{"formula": "WO2", "sg": "Fm-3m", "xc": "r2SCAN+U", "rms displacement along one axis at 298 K (W) [Å]": 0.042, "rms displacement along one axis at 298 K (O) [Å]": 0.056}
{"formula": "ZrTiMoO6", "sg": "Pc", "xc": "r2SCAN+U", "rms displacement along one axis at 298 K (Zr) [Å]": 0.069, "rms displacement along one axis at 298 K (Ti) [Å]": 0.068, "rms displacement along one axis at 298 K (Mo) [Å]": 0.057, "rms displacement along one axis at 298 K (O) [Å]": 0.075}